| Formula | Symmetry | Theory | Permittivity at 633 nm (ε1) | Permittivity at 633 nm (ε2) |
|---|---|---|---|---|
| cubic Co4CuS8 | F-43m | r2SCAN | 7.3 | 10 |
| La4BiTeSe2 | P2/m | r2SCAN+rVV10 | 4.5 | 4.4 |
| Y4InSe3 | Cmmm | r2SCAN+rVV10 | 0.71 | 10 |
| Mg5AuGa4 | P4/mmm | r2SCAN | -26 | 6.0 |
| tetragonal Nb5Sr4BaO15 | P4/mmm | r2SCAN | -1.5 | 0.31 |
| trigonal TiZr3C2Se2 | P3m1 | r2SCAN | -0.16 | 10 |
| hexagonal AlPtO2 | P6_3/mmc | r2SCAN | -0.22 | 3.5 |
| Pd6AgSb | P4/mmm | r2SCAN | -9.5 | 22 |
| hexagonal IrFe3Ta2 | P6_3/mmc | r2SCAN | -0.69 | 29 |
| rhombohedral GaCu8Mg3 | R3m | r2SCAN | -13 | 17 |
| orthorhombic GaCu5Pt2 | Pbam | r2SCAN | -11 | 16 |
| hexagonal SnAl5Ca3Ba2 | P-6m2 | r2SCAN | 0.06 | 18 |
| tetragonal Pd4NiSc5 | P4/mmm | r2SCAN | -4.0 | 6.9 |
| rock-salt DyS | - | r2SCAN | -8.5 | 1.7 |
| AlB2-type TiB2 | - | r2SCAN | -0.08 | 24 |
| tetragonal InZn11 | I4_1/amd | r2SCAN | -42 | 38 |
| tetragonal ZnRu4Ti3 | P4/mmm | r2SCAN | 19 | 28 |
| La3Y2Mg | P4/mmm | r2SCAN | -5.9 | 19 |
| orthorhombic In2AgLa | Cmcm | r2SCAN | -4.4 | 26 |
| orthorhombic Ag3Ba2P4 | Ibam | r2SCAN | 11 | 5.1 |
| hexagonal Al14Co3Y2 | P6_3/mmc | r2SCAN | 0.80 | 30 |
| cubic IrRuTaSc | F-43m | r2SCAN | 7.5 | 18 |
| tetragonal AlMg | I4_1/a | r2SCAN | -30 | 42 |
| TiRuPt | Cm | r2SCAN | 10 | 37 |
| tetragonal Ga3Pt4La2As | P-4m2 | r2SCAN | -3.6 | 13 |
| orthorhombic Sn2ZnIr2 | Immm | r2SCAN | -2.9 | 10 |
| orthorhombic Rh5Mg6 | Immm | r2SCAN | -7.1 | 16 |
| orthorhombic AlAgTi | Cmcm | r2SCAN | 1.8 | 25 |
| hexagonal Hf4C2AsP | P-6m2 | r2SCAN | 8.3 | 14 |
| monoclinic ZnCa2Ge | P2_1/m | r2SCAN | -1.8 | 21 |
| monoclinic NbTiHf2C4 | P2/m | r2SCAN | 11 | 11 |
| monoclinic SnGa4 | C2/m | r2SCAN | -31 | 28 |